Calculated properties

GdPt₂Si (Pnma, no. 62) by DFT (r2SCAN) → DOS(EF) 0.36 per eV per atom
Cu₉LaSi₄ (I4/mcm, no. 140) by DFT (r2SCAN) → unscreened Drude plasma energy 2.97 eV, minimum principal-axis bare plasma energy ħω_p,min 2.69 eV, lowest bulk plasmon energy 15.99 eV, percentage of solar radiation absorbed by an opaque slab 42 %, VLT (10 nm film) 18 %, spectral width of the indefinite-permittivity range 0.00 eV
O₆Rb₂Sr₂U (C2/m, no. 12) by r²SCAN shifted to the HSE06 gap + SOC → optical absorption edge at 1 μm⁻¹ (direct transitions only) 4.40 eV, calculated blueshift of the absorption onset from the bandgap 0.51 eV, optical absorption edge at 10 μm⁻¹ (direct transitions only) 5.36 eV, direct optical absorption coefficient α at λ = 589 nm 0.00 per μm, limiting efficiency of a 0.5-micrometre-thick solar cell based on the direct absorption spectrum 0.0 %
Se₅Sr₂Te (P2₁2₁2, no. 18) by r²SCAN+rVV10 → Vzz(Te) 11.5 ×10²¹ V/m², η of the EFG at Te 0.37
CsNdTe₂(101̄7) (R3̄m, no. 166) by r²SCAN+rVV10 → surface energy σ 0.40 J m-2
AlSb(111)A [F4̄3m]/Bi₂Te₂Se(0001) [R3̄m] heterointerface, coincidence cell 2 by r²SCAN+rVV10 with HSE06 band edges → hole barrier from the film into the substrate 1.02 eV, electron barrier from the substrate into the film 2.28 eV
ClSV (C2/m, no. 12), temperature: 300 by Boltzmann equation in r²SCAN+U+rVV10 (remark: without scattering by spins) → average lattice thermal conductivity at 300 K from the Boltzmann transport equation with r2SCAN+U 11.74 W/mK, minimum over directions of the lattice thermal conductivity κl at 300 K from Boltzmann transport using r2SCAN with a Hubbard U correction 1.46 W/mK, r2SCAN+U Boltzmann-transport phonon thermal conductivity anisotropy factor (highest/lowest direction) at T = 300 K 14.33
Co₃S₂Se₂V (Cmm2, no. 35) by DFT (r2SCAN) → magnetic moment 0.00 Bohr magnetons per atom